We ran r2SCAN on Mg30NbO32Zn (P4/mmm) and found that its E_above_hull is 64 meV per atom, its cohesive energy (E_coh) is 5.20 eV atom⁻¹ and its ρ is 3.85 g cm⁻³.

When Ga4Sr3 (Immm) is calculated with r2SCAN, the interband imaginary permittivity ε″ at 0.5 eV is 23, the interband imaginary permittivity ε″ at 0.75 eV is 24, the interband imaginary permittivity ε″ at 1 eV is 16, the interband imaginary permittivity ε″ at 1.25 eV is 15, the interband imaginary permittivity ε″ at 1.5 eV is 18 and the interband imaginary permittivity ε″ at 2 eV is 14.

When AuCu4Ta (F-43m) is calculated with r2SCAN, the number of electrons in occupied 5d states per Ta atom is 4.1, the band center ε_5d − E_VBM of occupied Ta states is -3.13 eV, the number of electrons in occupied 3d states per Cu atom is 9.7, the band center ε_3d − E_VBM of occupied Cu states is -3.52 eV, the number of electrons in occupied 5d states per Au atom is 9.6 and the band center ε_5d − E_VBM of occupied Au states is -5.58 eV.

We ran r2SCAN on HfTa2 (C2/m) and found that its B_0 is 155 GPa.